Calculated properties

P1 Se3 Sn1 (Pc), substitutional tellurium on the selenium site (Te_Se) (site 6 of 6), 8.33% Te-doped; DFT (PBEsol); average distance from the dopant site to its nearest neighbor 2.465 Å